## Ce7Ni3 (P63mc, Th7Fe3 type, low-temperature value)
Experimental results
Sommerfeld coefficient: 9170 mJ/(mol K²)

## Nb3Au0.7Pt0.3 (Pm-3n, A15)
Experimental results
Sommerfeld coefficient: 36 mJ/(mol K²)

## Zr (hex)
Experimental results
Sommerfeld coefficient: 2.8 mJ/(mol K²)

## Ce2Sn5 (from above the ordering temperature)
Experimental results
Sommerfeld coefficient: 112 mJ/(mol K²)